First-principles data

At the r2SCAN+rVV10 level, a tetragonal MgF<sub>2</sub>(100)/tetragonal FeF<sub>2</sub>(001) stack, lattice match 2 shows an interfacial work of separation of 0.880 J/m2, a closest atomic contact across the interface of 1.93 Å and an interface dipole barrier of 2.10 eV.
At the r2SCAN+rVV10 level, a hexagonal WN(0001)/delafossite PtCoO<sub>2</sub>(0001) stack shows an interfacial work of separation of 8.23 J/m2, a closest atomic contact across the interface of 2.67 Å and a contact potential of 0.0806 eV.
At the r2SCAN+rVV10 level, a TiAl3-type NbGa<sub>3</sub>(001)/tetragonal BaTe<sub>3</sub>(001) stack (remark: this method failed a lab check: work of separation) shows an interfacial work of separation of 1.35 J/m2.
According to r2SCAN+rVV10, an orthorhombic RuSb<sub>2</sub>(010)/orthorhombic ScAlN<sub>2</sub>(100) [wurtzite (11-20)] stack has an interfacial work of separation of 1.29 J/m2, a closest atomic contact across the interface of 2.14 Å and an interface dipole barrier of 0.226 eV.
At the r2SCAN+rVV10 level, a stack of two YCI monolayers shows a work of adhesion of 0.243 J/m2, an interlayer shear stiffness of 9.27 GPa/nm and a vertical distance between the layers' facing surface atoms of 3.51 Å.
According to r2SCAN+rVV10, a tetragonal CoGa<sub>3</sub>(111)/B2 SmRh(111) stack has an interfacial work of separation of 3.29 J/m2, a closest atomic contact across the interface of 2.39 Å and a contact potential of 0.37 eV.
At the r2SCAN+rVV10 level, a trigonal BaMg<sub>2</sub>Bi<sub>2</sub>(0001)/rhombohedral ScCl<sub>3</sub>(0001) stack shows an interfacial work of separation of 0.23 J/m2, a closest atomic contact across the interface of 2.76 Å and an interface dipole barrier of -0.39 eV.
According to r2SCAN+rVV10, P4/mcc NbTe4(100) on Fm-3m TiN(100) has an interfacial work of separation of 0.869 J/m2, a closest atomic contact across the interface of 2.85 Å and a contact potential of 1.99 eV.
According to r2SCAN+rVV10, a hexagonal close-packed Lu(0001)/6H SiC(0001)B stack (remark: this method failed a lab check: work of separation) has an interfacial work of separation of 5.07 J/m2.
At the r2SCAN+rVV10 level, P63/mmc Ti2AlN(0001) on P-3m1 HfS2(0001) (remark: this method failed a lab check: work of separation) shows an interfacial work of separation of 2.36 J/m2.
According to r2SCAN+rVV10, a cubic NaBr(100)/cubic ZnTe(110) stack has an interfacial work of separation of 0.232 J/m2, a closest atomic contact across the interface of 2.76 Å and an interface dipole barrier of -0.738 eV.
According to r2SCAN+rVV10, a NaCl-type GdSb(100)/orthorhombic OsAs<sub>2</sub>(101) stack (remark: this method failed a lab check: work of separation) has an interfacial work of separation of 1.82 J/m2.
At the r2SCAN+rVV10 level, a cubic PbS(100)/tetragonal AlGaAs<sub>2</sub>(100) [zincblende (110)] stack shows an interfacial work of separation of 0.65 J/m2, a closest atomic contact across the interface of 2.29 Å and an interface dipole barrier of -1.46 eV.
At the r2SCAN+rVV10 level, a rhombohedral CaPtF<sub>6</sub>(01-12)/monoclinic As<sub>2</sub>Te<sub>3</sub>(001) stack shows an interfacial work of separation of 0.190 J/m2, a closest atomic contact across the interface of 2.71 Å and an interface dipole barrier of 0.514 eV.
At the r2SCAN+rVV10 level, Au(111) on Ca-ended CaSnO3(010) (orthorhombic perovskite structure) (remark: this method failed a lab check: a work of adhesion's change between two substrates) shows an interfacial work of separation of 0.840 J/m2, an adhesion work (no more than twice the surface energy of the metal) of 0.835 J/m2 and a θ<sub>c</sub> of 109 °.
At the r2SCAN+rVV10 level, a tetragonal Ba<sub>2</sub>ZnN<sub>2</sub>(001)/tetragonal BaTiO<sub>3</sub>(100) stack, lattice match 4 shows an interfacial work of separation of 1.34 J/m2, a closest atomic contact across the interface of 1.82 Å and an interface dipole barrier of -2.21 eV.
According to r2SCAN+rVV10, a trigonal BaZnO<sub>2</sub>(0001)/rhombohedral CaPtF<sub>6</sub>(01-12) stack has an interfacial work of separation of 1.03 J/m2, a closest atomic contact across the interface of 2.21 Å and an interface dipole barrier of -2.20 eV.
According to r2SCAN+rVV10, I4/mmm ZrH2(101) on Im-3m W(111), fit 3 has an interfacial work of separation of 3.18 J/m2, a closest atomic contact across the interface of 1.86 Å and a contact potential of -0.428 eV.
According to r2SCAN+rVV10, P63/mmc Hf(0001) on P63/mmc InSe(0001) (remark: this method failed a lab check: work of separation) has an interfacial work of separation of 1.98 J/m2.
At the r2SCAN+rVV10 level, a stack of two NbOsSe<sub>4</sub> monolayers (remark: this method failed a lab check: work of separation) shows a work of adhesion of 0.363 J/m2.
At the r2SCAN+rVV10 level, a hexagonal Zr<sub>3</sub>Al<sub>3</sub>C<sub>5</sub>(0001)/orthorhombic GeSe(100) stack (remark: this method failed a lab check: work of separation) shows an interfacial work of separation of 1.28 J/m2.
According to r2SCAN+rVV10, a tetragonal Ni<sub>3</sub>P(110)/B1 MgO(100) stack (remark: this method failed a lab check: work of separation) has an interfacial work of separation of 1.07 J/m2.
At the r2SCAN+rVV10 level, an orthorhombic BiVO<sub>4</sub>(001)/tetragonal PtS(110) stack shows an interfacial work of separation of 0.67 J/m2, a closest atomic contact across the interface of 2.08 Å and an interface dipole barrier of 0.03 eV.
According to r2SCAN+rVV10, a monoclinic As<sub>2</sub>S<sub>3</sub>(010)/trigonal Ge<sub>2</sub>Sb<sub>2</sub>Te<sub>5</sub>(0001) stack has an interfacial work of separation of 0.28 J/m2, a closest atomic contact across the interface of 3.44 Å and an interface dipole barrier of 0.13 eV.